DFT results

Q: What does HSE06 hybrid DFT give for O on P's site in chalcopyrite ZnSnP2 [I-42d]?
A: The (+1/-1) CTL above the VBM is 1.02 eV and the (+1/-1) CTL below the CBM is 0.65 eV.

Task: estimate the r2SCAN with HSE06 band edges result for a N interstitial (N_i) in Al7InN8 [Cm].
Answer: (0/-1) CTL above the VBM 2.60 eV and (0/-1) CTL below the CBM 1.93 eV

Q: What does r2SCAN with HSE06 band edges give for F replacing O (F_O) in Na2Te2O5 [C2/c] (site 8f at 0.15 0.5 0.25)?
A: The (+1/-1) CTL above the VBM is 2.66 eV and the (+1/-1) CTL below the CBM is 1.43 eV.

Q: What does HSE06 hybrid DFT give for electrons trapped by the film itself in N-Si glass (42.9 at.% Si, balance N) (mean over sites) (remark: this method failed its lab check in oxides; a learned potential made the glass)?
A: The (0/-1) CTL above the VBM is 3.05 eV, the (0/-1) CTL below the CBM is 1.16 eV, the (-1/-2) CTL above the VBM is 3.02 eV, the (-1/-2) CTL below the CBM is 1.18 eV, the (0/-2) CTL above the VBM is 3.04 eV and the (0/-2) CTL below the CBM is 1.17 eV.

Task: estimate the HSE06 hybrid DFT result for the complex formed by an O interstitial and Ta replacing Zr (O_i–Ta_Zr) in monoclinic ZrO2 [P21/c] (remark: Ta_Zr–O_i(+1) is lower with its parts further apart).
Answer: (+2/+1) CTL above the VBM 1.01 eV, (+2/+1) CTL below the CBM 4.20 eV, (+1/-1) CTL above the VBM 2.15 eV and (+1/-1) CTL below the CBM 3.06 eV

Q: What does r2SCAN meta-GGA give for the complex formed by an O vacancy defect and Ca replacing Hf (Vac_O–Ca_Hf) in m-HfO2?
A: The (0/-1) CTL above the VBM is 3.49 eV and the (-1/-2) CTL above the VBM is 4.19 eV.

Q: What does r2SCAN meta-GGA give for the complex formed by Ta replacing Hf and Al replacing Zr (Ta_Hf–Al_Zr) in ZrHfO4 [Pc] (an ordered alloy) (remark: some electrons of Al_Zr–Ta_Hf(-3) may be the host's own; some electrons of Al_Zr–Ta_Hf(-4) may be the host's own)?
A: The (-3/-4) CTL above the VBM is 4.42 eV.

Task: estimate the r2SCAN with HSE06 band edges result for F replacing S (F_S) in MgCu2SiSe3S [Cm].
Answer: (+1/-1) CTL above the VBM 1.31 eV and (+1/-1) CTL below the CBM 0.91 eV

Task: estimate the HSE06 hybrid DFT result for an O vacancy defect (Vac_O) in InSbO4 [P21/c] (site 4e at 0.17 0.17 0.37) (remark: further charges may be stable).
Answer: (+2/0) CTL above the VBM 2.02 eV and (+2/0) CTL below the CBM 0.72 eV

Task: estimate the r2SCAN+rVV10 with HSE06 band edges result for S replacing As (S_As) in Ge2SiAs3 [C2/m] (site 4i at 0.34 0 0.33).
Answer: (+1/0) CTL above the VBM 1.06 eV and (+1/0) CTL below the CBM 0.04 eV

Task: estimate the HSE06 hybrid DFT result for N replacing O (N_O) in Rb2CdSe2O6 [R-3m].
Answer: (+1/0) CTL above the VBM 0.89 eV, (+1/0) CTL below the CBM 4.56 eV, (0/-1) CTL above the VBM 2.36 eV and (0/-1) CTL below the CBM 3.09 eV

Task: estimate the HSE06 hybrid DFT result for N on O's site next to a vacancy of O in rutile GeO2 [P42/mnm] (remark: N_O–v_O(+4) may not be converged).
Answer: (+4/+2) CTL above the VBM 0.16 eV and (+4/+2) CTL below the CBM 3.58 eV

Q: What does r2SCAN with HSE06 band edges give for O replacing As (O_As) in Ga5As3S3 [Pmm2] (site 1c at 0.5 0 0.26)?
A: The (+1/-1) CTL above the VBM is 0.89 eV and the (+1/-1) CTL below the CBM is 0.82 eV.

Q: What does HSE06 hybrid DFT give for H at an interstitial site (H_i) in cubic perovskite ZrBaO3?
A: The (+1/-1) CTL above the VBM is 3.99 eV and the (+1/-1) CTL below the CBM is 0.70 eV.

Q: What does DD-RSH-CAM give for H at an interstitial site (H_i) in BeCd3S4 [P-43m]?
A: The (+1/-1) CTL above the VBM is 2.59 eV and the (+1/-1) CTL below the CBM is 0.71 eV.

Q: What does HSE06 hybrid DFT give for a La vacancy defect (Vac_La) in ZrCuSiAs-type ZnLaAsO?
A: The (0/-1) CTL above the VBM is 0.01 eV, the (0/-1) CTL below the CBM is 1.29 eV, the (-1/-2) CTL above the VBM is 0.06 eV, the (-1/-2) CTL below the CBM is 1.25 eV, the (-2/-3) CTL above the VBM is 0.14 eV and the (-2/-3) CTL below the CBM is 1.17 eV.